## In2GaSe2S (space group P3m1, trigonal), +3.6% shear strain between [1-100] and [0001]
HSE06+D3(BJ) results
calculated min. direct gap: 1.359 eV

## AlGeS (space group R-3m)
HSE06 with spin–orbit coupling results
intrinsic σ/τ at 600 K: 0.0053 ×10¹⁸ per Ω m s
intrinsic σ/τ at 900 K: 0.11 ×10¹⁸ per Ω m s

## LaNbMnGe2 (space group I-4m2, tetragonal), (100)-oriented surface, 4.0 Å film
DFT (PBEsol) results
total magnetic moment per atom: 0.17 Bohr magnetons per atom

## Ca8Ni2Zn (space group Cm)
r2SCAN meta-GGA results
electric field gradient Vzz at Ni: -1.95 ×10²¹ V/m²
EFG asymmetry (Ni): 0.38
magnitude of e²qQ/h at the Ni site: 7.63 MHz
highest ν_NQR(Ni): 3.91 MHz
electric field gradient Vzz at Zn: -1.86 ×10²¹ V/m²
EFG asymmetry (Zn): 0.80

## monolayer In2Se3-tet stacked on monolayer HfS2
HSE06 with r²SCAN's spin-orbit shift results
calculated band gap of HfS2: 2.007 eV
calculated band gap of In2Se3-tet: 1.504 eV

## CaPdPt2O6 (space group Cmmm)
r2SCAN meta-GGA results
one-dimensional rms displacement of Ca atoms at 0 K: 0.047 Å
one-dimensional rms displacement of Pd atoms at 0 K: 0.031 Å
one-dimensional rms displacement of Pt atoms at 0 K: 0.024 Å
one-dimensional rms displacement of O atoms at 0 K: 0.049 Å

## Rb3Ag2PdBr9 (space group P-3m1)
r²SCAN+rVV10 results
ωp: 1.82 eV
root mean square (RMS) electron velocity on the Fermi surface: 3.95 ×10⁵ m/s
ρ·λ: 60.4 ×10⁻¹⁶ Ω m²
min. plasma freq.: 1.80 eV
highest plasma frequency ωp in any direction: 1.87 eV
electrical resistivity times electron mean free path (ρ·λ) for transport along the best axis: 56.4 ×10⁻¹⁶ Ω m²

## Cu2ScO4 (space group I4_1/a, tetragonal)
r2SCAN meta-GGA results
E_f: -1.82 eV/atom